Calculated properties

r²SCAN+rVV10 gives BiVO4 (010) [Pbcn] on an AlGa3N4 (010) [Cm] [wurtzite (11-20)] substrate a work of separation of 1.74 J/m², a shortest interatomic distance across the interface of 1.77 angstrom and an interfacial dipole of 0.950 eV.
r²SCAN+rVV10 gives I41/amd Mo2N(001) on Fm-3m Au(100) a work of separation of 2.85 J/m², a shortest interatomic distance across the interface of 2.42 angstrom and a work function difference (Mo2N minus Au) of -1.40 eV.
r²SCAN+rVV10 gives Cmcm SrSn(010) on F-43m GaSb(111)A (remark: this method failed a lab check: work of separation) a work of separation of 0.93 J/m².
r²SCAN+rVV10 predicts that Fm-3m SnTe(100) on P212121 KAs(001) has a work of separation of 0.509 J/m², a shortest interatomic distance across the interface of 3.01 angstrom and an interfacial dipole of 2.62 eV.